crystal  symmetry  functional  spectral width of the hyperbolic regime [eV]  average interband contribution to Im(ε) in the 800–2500 nm range
BiO2  I41/amd  r2SCAN  0.00  4.2